Calculated properties

Task: estimate the DFT (r2SCAN) result for SrTiN2 in P4/nmm (at 300 K).
Answer: phonon thermal conductivity (κph) 11 W m⁻¹ K⁻¹, isotopically pure lattice thermal conductivity 11 W m⁻¹ K⁻¹, lattice thermal conductivity of a polycrystal with 100 nm grains 7.3 W m⁻¹ K⁻¹, lattice heat diffusivity 4.8 mm²/s, isochoric heat capacity per unit volume 2.21 MJ/(m³ K) and anharmonic phonon line width in % of frequency (heat-capacity-weighted average) 1.5

Q: What does r²SCAN-L give for MgCd5Se3Te3 in Pm?
A: The enthalpy of formation is -0.70 eV per atom.

Q: What does r²SCAN+U+rVV10 give for Mn2BrCl4 in Fdd2?
A: The average atomic basin volume of manganese from Bader analysis is 11.3 Å³, the average atomic basin volume of bromine from Bader analysis is 32.3 Å³ and the average atomic basin volume of chlorine from Bader analysis is 28.3 Å³.

Q: What does r²SCAN with HSE06 band edges give for TiAl3 on Ge(001) (remark: this method failed its lab check)?
A: The electron Schottky barrier is 0.36 eV and the hole Schottky barrier is 0.29 eV.

Task: estimate the DFT (r2SCAN) result for YPt2Ga2 in I4/mmm.
Answer: density of states at the Fermi level 0.50 per eV per atom

Q: What does HSEsol give for a (11-20) slab of Ca3N2 in P-3m1 (11.5 Å film) (remark: doubtful: it includes the strain energy of another functional's geometry)?
A: The surface energy per unit area is 1.16 J m⁻².

Q: What does r²SCAN with HSE06 band edges give for β-Ga2O3(001) contacted by Sc3In (remark: this method failed its lab check)?
A: The electron Schottky barrier is -0.03 eV and the hole Schottky barrier is 4.21 eV.

Q: What does DFT (r2SCAN) give for Sr4ScTi3O12 in Im-3m?
A: The electric field gradient asymmetry η at the titanium nucleus is 0.00, the magnitude of CQ(Ti) is 31.9 MHz and the highest Ti NQR frequency is 6.84 MHz.

Task: estimate the r²SCAN+rVV10 result for I4mm PZT 50/50 (110) [perovskite (100)] on Pa-3 platinum diphosphide (100).
Answer: ideal work of separation (W_sep) 1.28 J m⁻², minimum interfacial distance 1.64 Å and interfacial dipole shift -2.23 eV

Task: estimate the DFT (r2SCAN) result for Rb4NaSnWO3F9 in R3m.
Answer: self-trapping energy EST for electrons 1.59 eV, self-trapped electron level depth 3.68 eV and EST (electron localised on a metal or metalloid) 1.59 eV

Task: estimate the r²SCAN+rVV10 with HSE06 band edges result for P-31c Ti3O(0001) on Fm-3m LaP(100) (remark: this method failed a lab check: a barrier's change between two metals on one substrate).
Answer: electron Schottky barrier -0.496 eV and hole Schottky barrier 0.570 eV

Q: What does DFT (r2SCAN) give for SrMnRuP2 in I-4m2?
A: The average QTAIM charge of Sr is 1.43 e, the average QTAIM charge of Mn is 0.75 e, the average QTAIM charge of Ru is -0.22 e and the average QTAIM charge of P is -0.98 e.

Task: estimate the r²SCAN+rVV10 result for a (001) slab of Rb2Se5 in P2_12_12_1 (outermost layer Se, subsurface RbSe).
Answer: half the trace of the surface stress tensor (tensile positive) 0.1 N/m

Task: estimate the r²SCAN+rVV10 result for C14H20CoN8O8 in P-1.
Answer: shortest Co–O distance 2.06 Å

Q: What does LAK give for MgIn7 in Fm-3m (remark: doubtful)?
A: The N(E) within ~0.2 eV of EF is 0.303 states/eV per atom.

Task: estimate the DFT (r2SCAN) result for Ag2MgTiS4 in I-4.
Answer: average phonon frequency of the Ag atoms 66 1/cm, average phonon frequency of the Mg atoms 246 1/cm, average phonon frequency of the Ti atoms 270 1/cm and average phonon frequency of the S atoms 237 1/cm

Q: What does DFT (r2SCAN) give for AcAlTeO6 in P-31c?
A: The hole effective mass in the ab plane is 2.7 m_e and the hole effective mass along the c axis is 4.5 m_e.

Q: What does r²SCAN+rVV10 give for Fm-3m barium fluoride (110) on P3_121 tellurium(10-10)?
A: The ideal work of separation (W_sep) is 0.378 J m⁻², the minimum interfacial distance is 2.99 Å and the interfacial dipole shift is -1.13 eV.

Task: estimate the HSE06 + spin-orbit coupling result for electron carriers in Sr3Al2P4 in C2/c.
Answer: thermoelectric power (TEP) at 600 K with doping of 1e+18 per cubic centimetre -582 μV K⁻¹, thermoelectric power (TEP) at 600 K with doping of 1e+19 per cubic centimetre -387 μV K⁻¹, thermoelectric power (TEP) at 600 K with doping of 1e+20 per cubic centimetre -213 μV K⁻¹ and thermoelectric power (TEP) at 600 K with doping of 1e+21 per cubic centimetre -100 μV K⁻¹

Q: What does r²SCAN+rVV10 give for Zn2(BF4)As in Cc?
A: The calculated band gap is 2.91 eV.

Q: What does DFT-PBEsol give for In at the Sc position (InSc) (site 1 of 3) in Sc5Ti3N8 in R-3m (20% In)?
A: The N(E) within ~0.4 eV of EF is 0.267 states/eV per atom.

Task: estimate the r²SCAN+rVV10 result for Mg3BiSb in P2_1/m.
Answer: single-crystal elastic constant C46 0.4 GPa

Q: What does r²SCAN+rVV10 shifted to the HSE06 gap give for K2Zn3Cl8 in C2/m?
A: The long-wavelength refractive index is 1.67, the electronic part of the relative permittivity (εel) is 2.80, the real refractive index (589 nm) is 1.69, the static electronic birefringence is 0.057, the birefringence (λ = 589 nm) is 0.061 and the νd is 44.

Task: estimate the DFT (r2SCAN) result for La3Ge in Pnma.
Answer: magnetisation μ0M 0.089 T and spin polarization at EF 20 %

Q: What does HSE06 + spin-orbit coupling give for Ag2ZnSiTe4 in I-4?
A: The intrinsic σ/τ at 900 K is 0.00078 ×10¹⁸ per Ω m s.

Task: estimate the r²SCAN+rVV10 with HSE06 band edges result for the F-43m boron nitride (110)/P4/nmm tungsten trioxide (001) interface.
Answer: valence band lineup (BN measured from WO3) 1.15 eV and conduction band lineup (BN measured from WO3) 5.27 eV

Q: What does DFT (r2SCAN) give for SrWN3 in C2/m?
A: The mean onsite force constant of the strontium atoms is 106 N/m, the mean onsite force constant of the tungsten atoms is 639 N/m and the mean onsite force constant of the nitrogen atoms is 275 N/m.

Q: What does DFT (r2SCAN) give for Nb7Zn6 in R-3m?
A: The first-neighbor distance r(Nb–Nb) is 2.45 Å, the first-neighbor distance r(Zn–Zn) is 2.49 Å and the shortest Nb–Zn distance is 2.66 Å.

Task: estimate the DFT (r2SCAN) result for Hf2(CN2)N2 in P-3m1.
Answer: directionally averaged linear thermal expansion coefficient αL at 1000 K 8.5 ppm/K and directionally averaged linear thermal expansion coefficient αL at 1300 K 8.6 ppm/K

Task: estimate the r²SCAN+U result for PbMn3(PO4)3 in Imma.
Answer: bulk modulus 107 GPa

Q: What does DFT (r2SCAN) give for CaNi2Al4 in Pnma?
A: The resistivity–mean free path product along the worst axis is 46.1 ×10⁻¹⁶ Ω m².

Task: estimate the r²SCAN+rVV10 result for KCuHgS2 in P2/c.
Answer: electron density-of-states effective mass 0.55 m_e, Nc at room temperature 1e+19 cm^-3, energy separation between the two lowest conduction bands 0.13 eV, hole effective mass 1.1 m_e, hole DOS effective mass 1.1 m_e and effective density of states in the valence band at room temperature 3.1e+19 cm^-3